- Ga1 Ir5 Sc6 (Immm), Ir-193 Moessbauer spectrometry: r²SCAN mean isomer shift against Ir metal 1.29 mm/s
- MnCoIr2 (I-4m2), 193Ir Mössbauer spectrum: r²SCAN mean isomer shift against Ir metal 0.67 mm/s
- Ir7 Y2 (R-3m), Ir-193 Moessbauer spectrometry: r²SCAN mean isomer shift against Ir metal 0.86 mm/s